Computed values

## Y₃Au₂Cu₃ (P6̄2m)
PET-OMat-S (machine-learned potential) results
unit cell volume: 166.0 Å³
number of formula units Z: 1

## Sn₂HfGeAs₄ (Cm)
r²SCAN+D3(BJ) results
volume of the conventional unit cell (Z = 2): 455.9 Å³

## In₆PAs₅ (P4̄m2)
r²SCAN+D3(BJ)-ATM results
volume of the unit cell: 332.3 Å³
number of atoms in the cell: 12
volume per atom: 27.69 Å³

## K₂GaF₅ (P4/mmm)
PET-MAD-S 1.6 (machine-learned potential) results
cell volume V (8 atoms): 134.2 Å³

## HfScCo (Ima2)
CHGNet 0.3.0 (machine-learned potential) results
unit-cell volume (12 atoms): 218.2 Å³
volume per atom: 18.18 Å³

## TiTa (Cmmm)
PBE results
unit-cell volume (4 atoms): 70.79 Å³

## SnMgO₂ (P2₁/m)
LDA results
volume of the conventional unit cell (Z = 2): 123.9 Å³
volume per atom: 15.49 Å³

## La₂O₂(SO₄) (C2/c)
r2SCAN results
unit cell volume: 495.7 Å³
number of atoms in the cell: 36
volume per atom: 13.77 Å³